r2SCAN+U run on KMnF₄ [P2₁/c, monoclinic] (remark: the magnetic order is undecided) finished: largest atomic moment = 3.27 μB, magnetisation = 0.53 T, lead of parallel spins over the best other order = 0.0 meV per magnetic atom; vs lab value: KMnF4 (phase not stated): ordered moment = 2.83 μB (for Mn, 1.5 K, neutron powder diffraction)
r2SCAN meta-GGA run on Li2HfV2O5 [C2/m] finished: largest atomic moment = 2.02 μB, magnetisation = 0.00 T, lead of parallel spins over the best other order = -313 meV per magnetic atom
r2SCAN meta-GGA run on Li₂MnGeO₄ [Pc, monoclinic] finished: largest atomic moment = 3.98 μB, magnetisation = 0.00 T, lead of parallel spins over the best other order = -4 meV per magnetic atom
r2SCAN+U run on Ba₂Ti₅O₉ [Pmm2, orthorhombic] finished: largest atomic moment = 0.68 μB, magnetisation = 0.00 T, lead of parallel spins over the best other order = -50 meV per magnetic atom